Calculated properties

Re2OF8 (C2/m) by r2SCAN+rVV10 → minimum rhenium–fluorine bond distance d_min 1.83 angstrom, minimum rhenium–oxygen bond distance d_min 1.84 angstrom
zirconium titanium antimonide ZrTiSb (I4/mmm, No. 139) by DFT-r2SCAN → Zr 4d partial density of states at the Fermi level per eV per Zr atom 0.49, Ti 3d partial density of states at the Fermi level per eV per Ti atom 0.69, Sb 5s partial density of states at the Fermi level per eV per Sb atom 0.004, Sb 5p partial density of states at the Fermi level per eV per Sb atom 0.053
Ca3LaRh2 (C2/m) by DFT-r2SCAN → color coordinate L* 75, a* 3, color parameter b* 1, C*ab 3
Zn6STe5 (P3m1), -3% biaxial strain in the (10-10) plane by evGW0@r2SCAN → calculated direct band gap 1.662 eV